Computed values

formula & space group & functional & net spin moment [μB per atom] \\
\hline
TaTi$_{4}$N$_{5}$ & I4/m & r²SCAN & 0.00 \\